Computed values

Compound & Space group & Method & Calculated TB-mBJ direct–fundamental bandgap difference ΔE$_{g}$ [eV] \\
\hline
orthorhombic RuRhGaGe$_{2}$ & Pcca & mBJ & 0.02 \\
monoclinic Sc$_{2}$(CN$_{2}$)$_{3}$ & C2/m & mBJ & 0.27 \\
chalcopyrite AgFeSe$_{2}$ & - & mBJ & 0.07 \\